Calculated properties

r2SCAN+rVV10 predicts that C20H11N3 (P-1, no. 2) has a splitting of the top two valence bands of 0.14 eV.